Within r2SCAN+D3(BJ), the zirconium tin oxide ZrSnO₄ (space group I4₁/a, tetragonal) (remark: doubtful: the cell and its end members may not have kept one structure) is found to have a mixing enthalpy with respect to P42/nmc ZrO₂ and P42/nmc SnO₂ of -19.22 meV atom⁻¹.